Computed values

When MoIrSi (P6̄2m) is calculated with PBEsol, the unit cell volume is 126.5 Å³, the number of formula units Z is 3 and the volume per atom is 14.06 Å³. When CsK2Al3Bi3H3 (R3) is calculated with r2SCAN, the unit cell volume (hexagonal axes, 36 atoms) is 1004 Å³. When NaMoO3 (Pm-3m) is calculated with LDA, the unit cell volume is 56.43 Å³, the number of atoms in the cell is 5 and the volume per atom is 11.29 Å³. We ran MACE-MPA-0 (machine-learned potential) on B₃AlN₄ (P4̄3m) and found that its unit cell volume is 56.41 Å³ and its number of formula units Z is 1. When thortveitite-type Cd₂As₂O₇ (C2/m) is calculated with PBE, the unit cell volume (Z = 2) is 319.1 Å³. We ran r²SCAN+D4 on Lu₂SiBr₂ (P3̄m1) and found that its unit cell volume is 136.4 Å³, its number of formula units Z is 1 and its volume per atom is 27.29 Å³. When ordered Hf₀.₅Zr₀.₅Rh₃ (P4/mmm) is calculated with BLYP, the unit cell volume (8 atoms) is 129.3 Å³. When RbErP₂O₇ (P2₁/c) is calculated with r2SCAN, the unit cell volume is 700.0 Å³ and the number of formula units Z is 4.